Computed values

We ran r2SCAN+rVV10 on LiGdCl4 (I41/a) and found that its phonon MFP at 50% of cumulative κ_L at room temperature from the Boltzmann transport equation with r2SCAN is 23.2 nm and its fractional four-phonon contribution to the inverse lifetime of heat-carrying phonons at room temperature from Boltzmann transport theory at the r2SCAN level is 9.5 %.